When CeMg (CsCl type, Pm-3m) is measured, the Sommerfeld coefficient is 40 mJ/(mol K²) (low-temperature value, magnetically ordered state). We ran r2SCAN on tetragonal CeMg in P4/mmm and found that its cohesive energy is 2.86 eV/atom, its states at Fermi level is 1.01 per eV per atom, its unenhanced Sommerfeld coefficient is 4.78 mJ/(mol K²) and its density is 4.55 g/cm³.

When FeB-type YbCu is calculated with r2SCAN, the cohesive energy is 3.19 eV/atom, the states at Fermi level is 0.81 per eV per atom, the unenhanced Sommerfeld coefficient is 3.80 mJ/(mol K²), the density is 9.13 g/cm³ and the formation energy with spin-orbit coupling is -0.244 eV/atom.

We ran r2SCAN on tetragonal TiNbMn2 in P4/mmm and found that its cohesive energy is 4.44 eV/atom, its states at Fermi level is 0.50 per eV per atom, its unenhanced Sommerfeld coefficient is 4.68 mJ/(mol K²) and its density is 7.58 g/cm³.

We ran r2SCAN+rVV10 on triclinic K3NpZr2Te6 in P-1 and found that its cohesive energy is 4.13 eV/atom, its states at Fermi level is 0.30 per eV per atom, its unenhanced Sommerfeld coefficient is 8.4 mJ/(mol K²), its density is 5.46 g/cm³ and its formation energy with spin-orbit coupling is -1.219 eV/atom.

We ran r2SCAN on rhombohedral ordered In0.75Al0.25 in R-3m and found that its cohesive energy is 2.58 eV/atom, its states at Fermi level is 0.45 per eV per atom, its unenhanced Sommerfeld coefficient is 1.05 mJ/(mol K²) and its density is 6.44 g/cm³.

When tetragonal PuBrF in P4/nmm is calculated with r2SCAN, the cohesive energy is 4.63 eV/atom, the states at Fermi level is 0.69 per eV per atom, the unenhanced Sommerfeld coefficient is 4.89 mJ/(mol K²), the density is 8.95 g/cm³ and the formation energy with spin-orbit coupling is -2.696 eV/atom.

When cubic NaCe3Se4 in Pm-3m is calculated with r2SCAN+rVV10, the cohesive energy is 5.16 eV/atom, the states at Fermi level is 0.43 per eV per atom, the unenhanced Sommerfeld coefficient is 8.08 mJ/(mol K²) and the density is 5.86 g/cm³.

When tetragonal V2CrZn in P4/mmm is calculated with r2SCAN, the cohesive energy is 3.56 eV/atom, the states at Fermi level is 0.26 per eV per atom, the unenhanced Sommerfeld coefficient is 2.44 mJ/(mol K²) and the density is 7.04 g/cm³.

When monoclinic K3NpSn2Te6 in C2/m is calculated with r2SCAN+rVV10, the cohesive energy is 3.37 eV/atom, the states at Fermi level is 0.36 per eV per atom, the unenhanced Sommerfeld coefficient is 10.3 mJ/(mol K²), the density is 5.27 g/cm³ and the formation energy with spin-orbit coupling is -0.894 eV/atom.

When cubic BaLaRh4 in F-43m is calculated with r2SCAN, the cohesive energy is 5.06 eV/atom, the states at Fermi level is 0.74 per eV per atom, the unenhanced Sommerfeld coefficient is 10.50 mJ/(mol K²) and the density is 9.85 g/cm³.

Experimentally, Cr2Al (I4/mmm) has a density of 5.633 g/cm³ (X-ray). When tetragonal Cr2Al in I4/mmm is calculated with r2SCAN, the cohesive energy is 3.67 eV/atom, the states at Fermi level is 0.09 per eV per atom, the unenhanced Sommerfeld coefficient is 0.66 mJ/(mol K²) and the density is 5.42 g/cm³.

When monoclinic Na2AgNpSe4 in P2/m is calculated with r2SCAN, the cohesive energy is 3.59 eV/atom, the states at Fermi level is 0.35 per eV per atom, the unenhanced Sommerfeld coefficient is 6.64 mJ/(mol K²), the density is 5.95 g/cm³ and the formation energy with spin-orbit coupling is -1.152 eV/atom.